DFT results

## chalcopyrite zinc germanium diarsenide, point defect H_i
r2SCAN with HSE06 band edges results
transition level ε(-1/+1) measured from the VBM: 0.74 eV
transition level ε(-1/+1) measured down from the CBM: 0.29 eV

## Ag2VO2(AsO4) (No. 2), point defect Vac_V
r2SCAN with HSE06 band edges results
transition level ε(-5/-4) measured from the VBM: 2.33 eV
transition level ε(-5/-4) measured down from the CBM: 0.57 eV

## Cs2RbInP2 (No. 72), point defect In_Rb
r2SCAN+rVV10 with HSE06 band edges results
transition level ε(+1/+2) measured from the VBM: 0.36 eV
transition level ε(+1/+2) measured down from the CBM: 1.20 eV
transition level ε(0/+1) measured from the VBM: 0.44 eV
donor ionization energy (0/+1): 1.11 eV

## bixbyite scandium(III) oxide, point defect F_O
DD-RSH-CAM results
transition level ε(0/+1) measured from the VBM: 6.39 eV
donor ionization energy (0/+1): 0.89 eV
acceptor ionization energy (-1/0): 6.55 eV
transition level ε(-1/0) measured down from the CBM: 0.74 eV